DFT results

1. Y6PtZn5 (space group Cmmm): DFT-r2SCAN nearest neighbours (Y–Zn) 3.01 Å, nearest neighbours (Y–Pt) 3.02 Å
2. tetragonal La<sub>2</sub>MgCo<sub>5</sub>B<sub>2</sub> (space group P4/mbm): DFT-r2SCAN resistivity times mean free path along worst axis 45.3 ×10⁻¹⁶ Ω m², spin polarisation of current 46 %
3. LaTiSn (space group P4/nmm): DFT-r2SCAN states at the Fermi level 0.61 per eV per atom
4. CaAg2SnSe4 (space group I-42m): DFT-HSE06 calculated band gap 1.57 eV